DFT results

Pd₄Bi₃ [#139] by r2SCAN => unscreened plasma energy of free electrons 5.34 eV, least unscreened plasma energy over polarisations 4.68 eV, lowest plasmon 10.37 eV, plasmonic quality −ε1/ε2 at 633 nm 0.58, sunlight absorbed by an opaque piece 33 %, daylight through a 10 nm film 26 %
Zr₂MnFe₃ [#194] by r2SCAN => unscreened plasma energy of free electrons 2.54 eV, least unscreened plasma energy over polarisations 2.47 eV, lowest plasmon 9.24 eV, sunlight absorbed by an opaque piece 41 %, daylight through a 10 nm film 17 %, width of hyperbolic range 0.00 eV
Pd4Ge3Si [Pm] by r2SCAN => unscreened plasma energy of free electrons 5.11 eV, least unscreened plasma energy over polarisations 4.64 eV, lowest plasmon 17.92 eV, sunlight absorbed by an opaque piece 42 %, daylight through a 10 nm film 21 %, width of hyperbolic range 0.00 eV
Y8SiTe4Se3 [R-3m] by r2SCAN+rVV10 => unscreened plasma energy of free electrons 3.17 eV, least unscreened plasma energy over polarisations 2.43 eV, lowest plasmon 16.24 eV, sunlight absorbed by an opaque piece 54 %, daylight through a 10 nm film 55 %, width of hyperbolic range 0.55 eV
YAgAs₂ [#139] by r2SCAN => unscreened plasma energy of free electrons 5.05 eV, least unscreened plasma energy over polarisations 1.10 eV, lowest plasmon 15.84 eV, sunlight absorbed by an opaque piece 48 %, daylight through a 10 nm film 33 %, width of hyperbolic range 0.83 eV
CaMg₅Rh₆ [#71] by r2SCAN => unscreened plasma energy of free electrons 5.60 eV, least unscreened plasma energy over polarisations 5.37 eV, lowest plasmon 14.73 eV, plasmonic quality −ε1/ε2 at 633 nm 0.49, sunlight absorbed by an opaque piece 32 %, daylight through a 10 nm film 36 %
SmFeSi [#129] by r2SCAN => unscreened plasma energy of free electrons 1.96 eV, lowest plasmon 15.71 eV, sunlight absorbed by an opaque piece 49 %, daylight through a 10 nm film 36 %, mean interband ε2 from 800 to 2500 nm 31
BaMg₅ [#191] by r2SCAN => unscreened plasma energy of free electrons 4.38 eV, least unscreened plasma energy over polarisations 4.13 eV, lowest plasmon 9.43 eV, plasmonic quality −ε1/ε2 at 633 nm 0.99, sunlight absorbed by an opaque piece 29 %, daylight through a 10 nm film 27 %
YSc5Mg6 [Immm] by r2SCAN => unscreened plasma energy of free electrons 3.77 eV, least unscreened plasma energy over polarisations 3.72 eV, lowest plasmon 11.64 eV, plasmonic quality −ε1/ε2 at 633 nm 0.24, sunlight absorbed by an opaque piece 42 %, daylight through a 10 nm film 29 %
CoAl₅ [#51] by r2SCAN => unscreened plasma energy of free electrons 5.30 eV, least unscreened plasma energy over polarisations 4.21 eV, lowest plasmon 16.88 eV, plasmonic quality −ε1/ε2 at 633 nm 0.02, sunlight absorbed by an opaque piece 34 %, daylight through a 10 nm film 13 %
PtAg₃ [#123] by r2SCAN => unscreened plasma energy of free electrons 7.26 eV, least unscreened plasma energy over polarisations 6.45 eV, plasmonic quality −ε1/ε2 at 633 nm 0.77, sunlight absorbed by an opaque piece 27 %, daylight through a 10 nm film 34 %, width of hyperbolic range 0.00 eV
NiAl₅ [#140] by r2SCAN => unscreened plasma energy of free electrons 4.56 eV, least unscreened plasma energy over polarisations 3.91 eV, lowest plasmon 16.46 eV, plasmonic quality −ε1/ε2 at 633 nm 0.09, sunlight absorbed by an opaque piece 32 %, daylight through a 10 nm film 10 %
Mg₆Cu₁₆Si₇ [#225] by r2SCAN => unscreened plasma energy of free electrons 4.54 eV, lowest plasmon 17.45 eV, sunlight absorbed by an opaque piece 37 %, daylight through a 10 nm film 19 %, mean interband ε2 from 800 to 2500 nm 39
Y₆SiP₂Te₃ [#12] by r2SCAN+rVV10 => unscreened plasma energy of free electrons 3.61 eV, least unscreened plasma energy over polarisations 2.72 eV, lowest plasmon 16.07 eV, sunlight absorbed by an opaque piece 64 %, daylight through a 10 nm film 49 %, width of hyperbolic range 0.26 eV
TmNi₄Cd [#216] by r2SCAN => unscreened plasma energy of free electrons 3.76 eV, lowest plasmon 9.01 eV, plasmonic quality −ε1/ε2 at 633 nm 0.68, sunlight absorbed by an opaque piece 37 %, daylight through a 10 nm film 30 %, mean interband ε2 from 800 to 2500 nm 53
La2Zn5In3 [Ibam] by r2SCAN => unscreened plasma energy of free electrons 4.12 eV, least unscreened plasma energy over polarisations 3.80 eV, lowest plasmon 12.16 eV, plasmonic quality −ε1/ε2 at 633 nm 0.10, sunlight absorbed by an opaque piece 40 %, daylight through a 10 nm film 22 %